r²SCAN+D4 run on [BO2(OH)](HNO3)15(XeF2)16 in Cm, No. 8 finished: E_f = -0.57 eV/atom
r²SCANh run on Zn16Nb7AsN24 in Pm finished: E_f = -0.57 eV/atom
mBEEF run on Sr2PtAuAl12 in I4/mmm, No. 139 finished: E_f = -0.51 eV/atom
r²SCAN+D3(BJ) run on In3GaSe2S2 in Cm finished: E_f = -0.67 eV/atom
HSE06+D3(BJ) run on Sb2BiPTe2Se4 in Cm, No. 8 (remark: doubtful: it includes the strain energy of another functional's geometry) finished: E_f = -0.15 eV/atom
DFT-r2SCAN run on RhPt2Sn2 in P-3m1, No. 164 finished: E_f = -0.35 eV/atom
DFT-r2SCAN run on MoCrP2 in Imm2, No. 44 finished: E_f = -0.54 eV/atom
SCAN run on SrGeF6 in Fm-3m, No. 225 finished: E_f = -3.28 eV/atom